We ran Boltzmann equation in r2SCAN on MnIr2Se4 (No. 12) and found that its wave-like tunneling fraction of the lattice thermal conductivity at 300 K from the Boltzmann transport equation with r2SCAN is 2.22 % and its average phonon linewidth-to-frequency ratio at 300 K from the Boltzmann transport equation with r2SCAN is 1.54 %.